Calculations on CuBiS (P1) with PET-OMat-S (machine-learned potential) yield a lowest zone-center optical phonon frequency (negative if imaginary) of 32.31 1/cm. Calculations on lithium indium diselenide (LiInSe₂) (P-4m2) with PET-MAD-S 1.6 (machine-learned potential) yield a lowest zone-center optical phonon frequency (negative if imaginary) of 64.96 1/cm. Calculations on LaLuCo2Si2 (Imma) (+2.4% uniaxial strain along [100]) with r2SCAN yield a lowest zone-center optical phonon frequency (negative if imaginary) of 91.42 1/cm. Calculations on Ca4NiSe5 (R-3m) with MACE-MPA-0 (machine-learned potential) yield a lowest zone-center optical phonon frequency (negative if imaginary) of 52.48 1/cm. With MACE-MPA-0 (machine-learned potential), we obtain for CuZn₃Te₄ (P-43m) a lowest zone-center optical phonon frequency (negative if imaginary) of 50.11 1/cm. With r2SCAN, we obtain for In₄C₃ (R-3m) a lowest zone-center optical phonon frequency (negative if imaginary) of 65.14 1/cm. Calculations on Cd5S2Se3 (R3m) with r2SCAN yield a lowest zone-center optical phonon frequency (negative if imaginary) of 24.89 1/cm, an average lattice thermal conductivity at room temperature of 6.416 W/m·K, a κ_lat ⊥ c at room temperature of 6.685 W/m·K and a mean κ_lat of the monoisotopic crystal at room temperature of 6.563 W/m·K. With HSEsol, we obtain for LaPtSi (I4₁md) a lowest zone-center optical phonon frequency (negative if imaginary) of 64.27 1/cm. Calculations on B20 ruthenium monosilicide (-0.5% uniaxial deformation along [110]) with HSE06 yield a lowest zone-center optical phonon frequency (negative if imaginary) of 177.9 1/cm. Calculations on InB₃P₄ (R3m) (external pressure of 10 GPa) with PBEsol yield a lowest zone-center optical phonon frequency (negative if imaginary) of 37.87 1/cm. Calculations on BaGaAlTe₄ (P4/nbm) with r2SCAN yield a lowest zone-center optical phonon frequency (negative if imaginary) of 31.12 1/cm, a mean electronic dielectric constant ε_∞ of 6.582 and a long-wavelength refractive index n_∞ averaged over polarisation directions of 2.566. With PBEsol, we obtain for InGa₂BSb₄ (Pm) (+1% equibiaxial strain in (001)) a lowest zone-center optical phonon frequency (negative if imaginary) of 30.88 1/cm. Calculations on PbSi₂CGe₂ (P3m1) (+3% equibiaxial strain in (11-20)) with r2SCAN yield a lowest zone-center optical phonon frequency (negative if imaginary) of 61.34 1/cm. With rVV10, we obtain for GaAlTe₂ (P-6m2) a lowest zone-center optical phonon frequency (negative if imaginary) of 16.41 1/cm. With PET-MAD-S 1.6 (machine-learned potential), we obtain for In₆PAs₂Sb₃ (P3m1) a lowest zone-center optical phonon frequency (negative if imaginary) of 24.51 1/cm, an average lattice thermal conductivity at room temperature of 9.483 W/m·K, a κ_lat ⊥ c at room temperature of 10.12 W/m·K, a lattice thermal conductivity κ_L along c at room temperature of 8.205 W/m·K and a mean κ_lat of the monoisotopic crystal at room temperature of 9.520 W/m·K. Calculations on Sc2CuPd (Fm-3m) with PBEsol yield a lowest zone-center optical phonon frequency (negative if imaginary) of 78.38 1/cm, an electron-phonon coupling constant λ of 0.419 and an electron mean free path at room temperature of 5.114 nm. Calculations on Li₂HgSnSeTe₃ (Cm) with HSE06 yield a lowest zone-center optical phonon frequency (negative if imaginary) of 34.17 1/cm. Calculations on calcium titanate (CaTiO₃) (R-3) with r2SCAN yield a lowest zone-center optical phonon frequency (negative if imaginary) of 189.9 1/cm, a mean electronic dielectric constant ε_∞ of 4.357, a long-wavelength refractive index n_∞ averaged over polarisation directions of 2.087 and an optical anisotropy Δn (n_e − n_o) of -0.225. Experiment gives CaTiO3 (Pnma) an electronic permittivity of 6 (square of refractive index). Experiment gives CaTiO3 (perovskite, Pnma) a refractive index of 2.34 (natural mineral) and a size of the birefringence of 0.017 (at 589 nm). Calculations on Y4FeRuNi2 (I4/mmm) with PET-OMat-S (machine-learned potential) yield a lowest zone-center optical phonon frequency (negative if imaginary) of 80.30 1/cm. With PET-OMAD-S (machine-learned potential), we obtain for Ca₂Pd₂Cu (Immm) a lowest zone-center optical phonon frequency (negative if imaginary) of 81.34 1/cm. With MACE-MPA-0 (machine-learned potential), we obtain for Y3Zr (Pm-3m) a lowest zone-center optical phonon frequency (negative if imaginary) of 96.91 1/cm. With PBEsol, we obtain for LiBa₄AgC₂O₁₀ (I-42m) a lowest zone-center optical phonon frequency (negative if imaginary) of 36.63 1/cm, a mean electronic dielectric constant ε_∞ of 3.962, a long-wavelength refractive index n_∞ averaged over polarisation directions of 1.990 and an optical anisotropy Δn (n_e − n_o) of -0.095. Calculations on Zr₂InZn₆ (P6/mmm) with SG4 yield a lowest zone-center optical phonon frequency (negative if imaginary) of 80.77 1/cm. Calculations on TiWCoCu (Pmmm) (-1% uniaxial deformation along [001]) with HSE06 yield a lowest zone-center optical phonon frequency (negative if imaginary) of 119.6 1/cm.